Computed values

1. K3Na3H2Te2 in R-3m: DFT (r2SCAN) total spin moment 0.00 μB per formula unit